Calculated properties

[HSE06 hybrid DFT] Pb5STe4 [I4/mmm]: calculated minimum direct band gap = 0.886 eV
[r2SCAN meta-GGA] Fe3NiSi4 [R3], no spin: D_calc = 6.55 g/cm^3, cohesion energy = 4.96 eV atom⁻¹, total density of states (TDOS) at EF = 1.048 per eV per atom
[r2SCAN meta-GGA] NaSnP [P63mc]: D_calc = 3.74 g/cm^3, cohesion energy = 2.97 eV atom⁻¹
[r2SCAN meta-GGA] AcNiSi3 [I4mm, no. 107]: r2SCAN electron-phonon resistivity at 300 K in the lowest-resistivity direction = 10.48 μΩ cm, resistivity ratio of the least conductive to the most conductive direction at the r2SCAN level = 4.34, Ziman resistivity ρe-ph at T = 77 K (r²SCAN) = 1.57 μΩ cm, temperature coefficient of the phonon-limited resistivity at 300 K in r2SCAN = 0.393 % per K, τ_Drude (300 K, r2SCAN) = 15.9 fs, unscreened plasma frequency ωp from the r²SCAN functional = 4.67 eV
[r2SCAN+rVV10] Cs5CuI4 [P4/m, no. 83] (remark: without LO-TO splitting): highest optical phonon frequency at Γ = 77 1/cm
[HSE06 hybrid DFT] Y2TeO6 [P321]: net magnetic moment μ = 0.0 μB/atom
[DFT-LDA] Zr2TiNbN4 [Pmmm, no. 47]: N(E) within ~0.2 eV of EF = 0.394 states/eV per atom
[r2SCAN meta-GGA] ZrIrSn [P-62m, no. 189], (11-21) facet: surface energy γ = 1.4 J/m²
[MACE-MPA-0 (machine-learned potential)] Sn3Ge2Si4C3 [Cm, no. 8] (remark: doubtful: it relaxed to a cell whose proportions differ from the given one's by over 8%): Voigt–Reuss–Hill shear modulus = 27.64 GPa, polycrystalline Young's modulus (Hill) = 73.91 GPa, max. Γ phonon freq. (computed cell) = 603.8 1/cm, E_mix (ref. Ge5Si4C3 and Sn5Si4C3, both Cm) = 3.788 meV/atom
[r2SCAN meta-GGA] Ag7O8 [Pm-3]: D_calc = 7.31 g/cm^3, cohesion energy = 2.93 eV atom⁻¹, total density of states (TDOS) at EF = 0.49 per eV per atom
[r2SCAN meta-GGA] LiMg2TcN4 [I-42m]: net magnetic moment μ = 0.0 μB/atom
[GGA-PBE] Tm3Co2Al6 [Pmmn, no. 59]: heat of formation = -0.4 eV atom⁻¹
[GGA-PBEsol] RuIrAgMo [P3m1]: Debye temperature from elastic wave velocities = 353.6 K
[r2SCAN meta-GGA] LaPd2Be2C [I4/mmm, no. 139]: heat of formation = -0.5 eV atom⁻¹
[GGA-PBE] TiO2, (100) surface slab, about 9 Å thick, with tellurium in place of the outermost oxygen: N(E) within ~0.2 eV of EF = 0.420 states/eV per atom
[r2SCAN meta-GGA] TbOsGa3 [Pm-3m, no. 221] (remark: 4f moments left out): net magnetic moment μ = 0.0 μB/atom
[r2SCAN with independent particles and HSE06's gap] NbOBr2F [Imm2, no. 44], gap: HSE06, wavelength: 589, thickness: 500: independent-particle electronic dielectric constant = 4.56
[r2SCAN meta-GGA] Li2BaTiO4 [I-42m]: D_calc = 4.11 g/cm^3, ΔE vs. competing phases = 25 meV/atom, cohesion energy = 5.52 eV atom⁻¹
[r2SCAN+rVV10] CsCuTe4 [Pnnm, no. 58]: calculated band gap = 0.0 eV
[GGA-PBEsol] GeSiO4 [P21], (001) surface, 7.0 Å film: surface ionisation energy = 8.1 eV
[GGA-PBEsol] KTaSe3 [Pm-3m]: mean atomic volume = 26 Å³ per atom
[GGA-PBE] Cs2CuNbSe4 [Fddd, no. 70]: heat of formation = -1.0 eV atom⁻¹
[VASP (PBEsol)] beryllium-doped GaAs with a dopant concentration of 10^17.3 cm⁻³, annealed at 725 °C after growth at 900 °C, an anion share of 0.5 and a hydrogen partial pressure of 10^−1 bar (remark: in holes, at the solubility limit): log10 of the doping limit in cm⁻³ = 20.77
[our DFT code (r2SCAN, Freysoldt)] Al24Ga24N48:C: (+/−) transition level depth = 0.321 eV, correlation energy U of the defect center = 0.529 eV, E_opt = 1.23 eV